Computed values

Q: What does DFT (PBEsol) give for Ga2Al2PAs3 in Fmm2 (+0.75% biaxial strain in the (001) plane) (remark: doubtful)?
A: The static dielectric constant is 13.1.

Q: What does r2SCAN+SOC give for hole carriers in AgCuIn2Te4 in I-4 (remark: The undoped crystal's own electrons and holes change the coefficient by 10 μV/K or more up to 10¹⁸ per cm³ at 600 K and up to 10¹⁹ at 900 K, and the second set's often at heavier doping and lower temperature too. Those values, of which some even have their sign reversed, hang on the gap, and on giving electrons and holes the same relaxation time. r2SCAN usually makes a gap too narrow. HSE06 gives these bands a gap of 0.75 eV)?
A: The (PF/τ)_max (600 K, abs(S) ≥ 100 μV/K) is 16 ×10¹⁰ W/(m K² s).

Task: estimate the DFT (r2SCAN) result for Sc4Co2CuGa in R-3m.
Answer: μ0M 0.12 T and spin polarization at the Fermi level -1 %

Q: What does hybrid DFT (HSE06) give for the (100) Rb2CrCl4 surface in I4/mmm (film 12.4 angstroms in thickness)?
A: The surface ionisation energy is 3.29 eV.

Q: What does DFT (r2SCAN) give for Ba4Sr3Ca4 in C2/m?
A: The magnetic moment is 0.00 μB per atom.

Q: What does r2SCAN+rVV10 give for Na2PuZr2Te6 in C2/m?
A: The Pu 6d orbital occupancy per atom is 2.2, the Pu 5f orbital occupancy per atom is 5.5, the centroid of the occupied Pu 5f PDOS (EF = 0) is -0.92 eV, the Zr 4d orbital occupancy per atom is 2.8, the centroid of the occupied Zr 4d PDOS (EF = 0) is -3.18 eV and the Te 5s orbital occupancy per atom is 1.7.

Task: estimate the EAM (force field) result for TiAg3 in P63/mmc ((0001) plane strained biaxially by +2%).
Answer: lowest q = 0 optical phonon frequency ν_opt (minus sign if imaginary) 61.04 1/cm

Q: What does mBEEF give for MnN in I4/mmm (biaxially strained by +2% in the (100) plane, cell otherwise fixed)?
A: The density of states within about 0.4 eV of the Fermi energy is 0.299 states/eV per atom and the maximum local spin moment is 3.552 μB.
In experiments on unstrained MnN (θ, tetragonally distorted rocksalt, I4/mmm), the ordered moment is 3.3 μB (for Mn, 298 K, neutron powder diffraction).